DFT results

gold phosphide (Au₃P) [Pmmn]; DFT (r2SCAN); unit cell volume (8 atoms) 147.6 Å³